Computed values

MoSiV6 (Pm-3)
functional: r2SCAN
hull distance: 66 meV/atom
crystal binding energy relative to isolated atoms: 5.03 eV atom⁻¹
electronic DOS g(EF): 0.63 per eV per atom
bare Sommerfeld coefficient: 11.92 mJ/(mol K²)
density: 6.66 g cm⁻³

FeMgP (Pnma)
functional: r2SCAN
hull distance: 103 meV/atom
crystal binding energy relative to isolated atoms: 3.73 eV atom⁻¹
electronic DOS g(EF): 0.35 per eV per atom
bare Sommerfeld coefficient: 2.46 mJ/(mol K²)
density: 4.31 g cm⁻³

CaGe2Rh3 (P6/mmm)
functional: r2SCAN
hull distance: 11 meV/atom
crystal binding energy relative to isolated atoms: 5.12 eV atom⁻¹
electronic DOS g(EF): 0.36 per eV per atom
bare Sommerfeld coefficient: 5.04 mJ/(mol K²)
density: 8.03 g cm⁻³

Rb2P2S6 (Immm)
functional: r2SCAN+rVV10
heat capacity at constant volume (50 K): 85 J/(mol K)
heat capacity at constant volume (100 K): 139 J/(mol K)
heat capacity at constant volume (200 K): 192 J/(mol K)
heat capacity at constant volume (298 K): 216 J/(mol K)
heat capacity at constant volume (600 K): 239 J/(mol K)
heat capacity at constant volume (1000 K): 246 J/(mol K)

Al6Hf6N (Fd-3m)
functional: r2SCAN
volume V at T = 300 K: 17.28 Å3/atom
crystal density (300 K): 9.22 g cm⁻³
static bulk modulus: 136 GPa
bulk modulus at 0 K: 134 GPa
bulk modulus at 300 K: 132 GPa
heat capacity at constant pressure (T = 300 K): 298 J/(mol K)

BaCuF5 (Immm)
functional: r2SCAN
phonon entropy Sph(50 K): 23.1 J/(mol K)
phonon entropy Sph(100 K): 67.2 J/(mol K)
phonon entropy Sph(200 K): 142.1 J/(mol K)
phonon entropy Sph(298 K): 198.1 J/(mol K)
phonon entropy Sph(600 K): 309.4 J/(mol K)
phonon entropy Sph(1000 K): 396.2 J/(mol K)

strontium aluminate (SrAl2O4) (P2_1)
functional: r2SCAN, harmonic
ω_upper/ω_lower of the lowest phonon gap (r2SCAN, 1 if none): 1.05
phonon zero-point energy computed with the r2SCAN functional: 79.3 meV/atom
r2SCAN vibrational entropy at 298 K: 125.3 J/(mol K)
observed: standard entropy 108.8 J/(mol K) (298 K)

CuZn2 (Cmcm)
functional: r2SCAN
hull distance: 34 meV/atom
crystal binding energy relative to isolated atoms: 2.36 eV atom⁻¹
electronic DOS g(EF): 0.24 per eV per atom
bare Sommerfeld coefficient: 1.71 mJ/(mol K²)
density: 8.27 g cm⁻³
observed: CuZn2 (danbaite, cubic): density 7.36 g/cm³ (calculated from cell, X-ray)